Formula & Space group & Case & Method & Remark & Result \\
\hline
orthorhombic O$_{5}$PTa & No. 62 & mobile electrons & r²SCAN + spin-orbit coupling & - & Seebeck coefficient S at T = 900 K and doping concentration 1e+18 cm⁻³ -732 μV/K; Seebeck coefficient S at T = 900 K and doping concentration 1e+19 cm⁻³ -534 μV/K; Seebeck coefficient S at T = 900 K and doping concentration 1e+20 cm⁻³ -334 μV/K; Seebeck coefficient S at T = 900 K and doping concentration 1e+21 cm⁻³ -128 μV/K \\
tetragonal As$_{4}$BeHgSn$_{2}$ & No. 121 & - & hybrid DFT (HSE06) & - & calculated bandgap energy 0.49 eV \\
cubic Al$_{10}$V & No. 227 & - & DFT (r2SCAN) & metallic, and in good metals electrons carry most of the heat & bulk/shear modulus ratio 1.85; longitudinal speed of sound 7.56 km/s; transverse sound velocity 4.24 km/s; mean acoustic wave velocity 4.72 km/s; θ$_{Debye}$ 549 K; lower limit of lattice thermal conductivity 1.4 W/(m·K) \\
rhombohedral Ba$_{4}$O$_{12}$Ta$_{2}$W & No. 160 & temperature: 300 K & DFT (r2SCAN) & - & a-axis lattice thermal conductivity of a single 100 nm grain 2.8 W/(m·K); lattice thermal conductivity κ$_{L}$ of an individual 100 nm crystallite along the b axis 2.8 W/(m·K); grain-interior phonon thermal conductivity parallel to c at 100 nm grain size 1.5 W/(m·K) \\
orthorhombic BaLa$_{2}$N$_{4}$Ti & No. 63 & hole transport & r²SCAN + spin-orbit coupling & The undoped crystal's own electrons and holes change the coefficient by 10 μV/K or more up to 10¹⁸ per cm³ at 900 K, and the second set's often at heavier doping and lower temperature too. Those values hang on the gap, and on giving electrons and holes the same relaxation time. r2SCAN usually makes a gap too narrow. HSE06 gives these bands a gap of 1.95 eV & Seebeck coefficient S at T = 600 K and doping concentration 1e+18 cm⁻³ 767 μV/K; Seebeck coefficient S at T = 600 K and doping concentration 1e+19 cm⁻³ 569 μV/K; Seebeck coefficient S at T = 600 K and doping concentration 1e+20 cm⁻³ 371 μV/K; Seebeck coefficient S at T = 600 K and doping concentration 1e+21 cm⁻³ 175 μV/K \\
monoclinic CaO$_{6}$Sr$_{2}$W & - & hole transport & HSE06 + spin-orbit coupling & The holes are so heavy that they may hop rather than move in bands, which the calculation assumes & Seebeck coefficient S at T = 900 K and doping concentration 1e+18 cm⁻³ 907 μV/K; Seebeck coefficient S at T = 900 K and doping concentration 1e+19 cm⁻³ 708 μV/K; Seebeck coefficient S at T = 900 K and doping concentration 1e+20 cm⁻³ 510 μV/K; Seebeck coefficient S at T = 900 K and doping concentration 1e+21 cm⁻³ 312 μV/K \\
hexagonal Ga$_{2}$MgPt$_{3}$ & No. 191 & - & DFT (r2SCAN) & - & nearest-neighbour Pt–Ga distance 2.57 angstrom; nearest-neighbour Mg–Pt distance 2.76 angstrom \\
orthorhombic Ge$_{6}$N$_{8}$Sr & No. 44 & hole transport & r²SCAN + spin-orbit coupling & - & largest ratio of power factor to scattering time at 300 K 18 ×10¹⁰ W/(m K² s); largest ratio of power factor to scattering time at 600 K 25 ×10¹⁰ W/(m K² s); largest ratio of power factor to scattering time at 900 K 25 ×10¹⁰ W/(m K² s) \\
trigonal Mo$_{3}$S$_{4}$Se$_{4}$Ti & No. 156 & - & optB88-vdW & - & density of electronic states g(E) within roughly 0.4 eV on either side of the Fermi level 0.152 states/eV per atom \\
monoclinic Ba$_{4}$In$_{3}$Rh$_{2}$ & No. 12 & - & DFT (r2SCAN) & - & Drude plasma energy ħΩ_p 2.41 eV; rms electron group velocity at E$_{F}$ 3.60 ×10⁵ m/s; ρ$_{0λ}$ product 32.7 ×10⁻¹⁶ Ω m²; minimum plasma energy ħω_p 1.85 eV; maximum Drude plasma frequency 3.04 eV; ρ × λ (best axis) 21.9 ×10⁻¹⁶ Ω m² \\
Hf2AlN MAX phase & P63/mmc & - & hybrid DFT (HSE06) & without scattering by electrons; metallic, and in good metals electrons carry most of the heat; the lattice part leaves out scattering by electrons, so may be too high & κ$_{e}$ at 300 K (Wiedemann–Franz, r2SCAN) 40.00 W/(m·K); κ$_{lat}$ (a axis, 300 K, HSE06 BTE) 32.92 W/(m·K); phononic thermal conductivity κ$_{ph}$ parallel to the crystallographic b axis at 300 K from the BTE at the HSE06 level 32.92 W/(m·K); phonon thermal conductivity along c at 300 K from Boltzmann transport calculations with the HSE06 hybrid functional 16.65 W/(m·K); κ$_{L}$,avg (300 K, isotopically pure, BTE, HSE06) 28.87 W/(m·K); HSE06 BTE lattice thermal conductivity κ$_{L}$ in the best-conducting direction at 300 K 32.92 W/(m·K) \\
Rb2YbNb2O7 & I4/mmm & - & DFT (r2SCAN) & - & unscreened plasma energy of the conduction electrons 1.71 eV; minimum Drude plasma frequency over polarization directions 0.01 eV; lowest plasmon frequency 1.05 eV; interband absorption edge 0.31 eV; transparency bandwidth above the plasmon resonance 0.00 eV; solar absorptance of an opaque sample 85 % \\
BaSb2S4 & P21/c & - & r²SCAN+rVV10 & - & elastic constant C$_{46}$ -0.8 GPa \\
AgGaTeSe & Cc & - & HSE06 + spin-orbit coupling & - & intrinsic thermopower along the most conductive direction at 600 K -566 μV/K; intrinsic thermopower along the most conductive direction at 900 K -449 μV/K; Seebeck coefficient α without doping (second most conductive axis, T = 600 K) -705 μV/K; Seebeck coefficient α without doping (second most conductive axis, T = 900 K) -454 μV/K; Seebeck coefficient S of the undoped material at 600 K along the principal axis of lowest conductivity -710 μV/K; Seebeck coefficient S of the undoped material at 900 K along the principal axis of lowest conductivity -477 μV/K \\
tetragonal Ag$_{2}$SrZn$_{2}$ & No. 129 & - & DFT (r2SCAN) & - & (ρλ)_max (worst transport axis) 20.1 ×10⁻¹⁶ Ω m² \\
rhombohedral Ba$_{8}$BiI$_{4}$Sb$_{3}$ & No. 166 & 121Sb Mössbauer spectrum & r²SCAN+rVV10 & - & isomer shift (IS) at the Sb site relative to InSb 1.16 mm/s; Sb Mössbauer quadrupole coupling constant e²qQ -2.14 mm/s; principal EFG component V$_{zz}$ at the Sb site 4.88 ×10²¹ V/m²; Sb-site field-gradient asymmetry parameter 0.07 \\
trigonal CoIMnO$_{6}$ & No. 163 & - & r²SCAN+U & - & electron band mass 0.76 m_0 \\
orthorhombic Sr$_{2}$SnS$_{4}$ (100) on top of tetragonal tribarium silicate (112) & - & - & r²SCAN+rVV10 & - & work of separation 1.10 J/m^2; shortest interatomic distance across the interface 2.38 angstrom; interfacial dipole 1.25 eV \\
orthorhombic AgAl$_{2}$Co$_{4}$Cu & No. 65 & - & HISS & - & net magnetic moment μ 0.91 μB per atom \\
trigonal Al$_{2}$BaO$_{8}$Ti$_{2}$ & No. 147 & (10$\bar{1}$1) surface plane, film thickness 4.1 Å & r²SCAN+D3(BJ) & - & surface electron affinity 1.99 eV \\
ITZO glass (Sn:Zn:In = 49:35:16) & - & - & r²SCAN with HSE06's shift & a learned potential made the glass & refractive index at a wavelength of 633 nm 2.087 \\
monoclinic Bi$_{2}$O$_{5}$Sr$_{2}$ & No. 11 & hole transport & HSE06 + spin-orbit coupling & - & Seebeck coefficient S at T = 600 K and doping concentration 1e+18 cm⁻³ 703 μV/K; Seebeck coefficient S at T = 600 K and doping concentration 1e+19 cm⁻³ 505 μV/K; Seebeck coefficient S at T = 600 K and doping concentration 1e+20 cm⁻³ 309 μV/K; Seebeck coefficient S at T = 600 K and doping concentration 1e+21 cm⁻³ 134 μV/K \\
1T-Te$_{2}$Ti & - & dilute limit of Sn doping & r²SCAN+rVV10 & it replaces Ti & solution energy at the solubility limit 0.78 eV; change in volume on solute incorporation 14.8 Å³ per solute atom \\
monoclinic Ca$_{2}$GaO$_{6}$Pt & No. 14 & - & DFT (r2SCAN) & - & phonon band centre 338 cm⁻¹; first-moment Debye temperature 648 K; largest gap in the phonon spectrum 69 cm⁻¹; ZPVE 62.8 meV per atom; constant-volume specific heat (Cv, 298 K) 0.445 J/(g K) \\
monoclinic AgBr$_{6}$NaV & No. 5 & - & r²SCAN+U+rVV10 & - & N$_{v}$ at 300 K 1.4e+20 cm⁻³; separation of the two highest valence bands in the VBM spin channel 0.26 eV; magnitude of the VBM offset between spin channels 0.00 eV \\
Y3Ag4AlS8 & C2/m & - & r²SCAN+rVV10 & - & energy above the hull (EAH) 89 meV per atom; atomization energy per atom 4.69 eV atom⁻¹; calculated density 4.95 g/cc \\
rhombohedral S$_{2}$Sc$_{4}$Se & No. 166 & - & DFT (r2SCAN) & without LO-TO splitting & highest phonon wavenumber at q = 0 (without LO–TO splitting) 340 cm⁻¹ \\
tetragonal CoGa$_{2}$Ir$_{2}$NiTi$_{2}$ & No. 115 & - & DFT (r2SCAN) & - & elastic constant C$_{11}$ 336 GPa; elastic constant C$_{12}$ 105 GPa; elastic constant C$_{13}$ 193 GPa; elastic constant C$_{33}$ 249 GPa; elastic constant C$_{44}$ 115 GPa; elastic constant C$_{66}$ 25.7 GPa \\
tetragonal MnRbTe$_{2}$ & No. 119 & - & r²SCAN+rVV10 & - & bulk modulus B$_{0}$ 25 GPa \\
monoclinic scandium tantalate (110) on top of cubic rubidium hexachloroplumbate (110) & - & - & r²SCAN+rVV10 & - & work of separation 0.29 J/m^2; shortest interatomic distance across the interface 2.78 angstrom; interfacial dipole 0.19 eV \\
2H delafossite CuO$_{2}$Y & - & - & r²SCAN+U+rVV10 & - & V/N 15.2 Å³ per atom \\
rhombohedral MoO$_{11}$P$_{3}$Si & No. 167 & temperature: 600 K & r²SCAN+U & - & lattice thermal conductivity 2.3 W/(m·K); lattice thermal conductivity without isotope scattering 2.3 W/(m·K); phonon thermal conductivity κ$_{ph}$ in grains of size 100 nm 1.9 W/(m·K); lattice thermal diffusivity (D$_{lat}$) 0.84 mm²/s; ρc_v 2.68 MJ/(m³ K); heat-capacity-weighted anharmonic phonon linewidth as a percentage of frequency 3.4 \\